formula & symmetry & functional & formation energy relative to the convex hull [meV/atom] & energy of cohesion [eV per atom] & Fermi-level density of states [per eV per atom] & Sommerfeld constant without mass enhancement [mJ/(mol K²)] & crystal density [g cm⁻³] & formation energy per atom including spin-orbit coupling [eV per atom] \\
\hline
SnTe$_{2}$ & I4/mmm & r2SCAN+rVV10 & 79 & 2.94 & 0.63 & 4.44 & 6.59 & -0.114 \\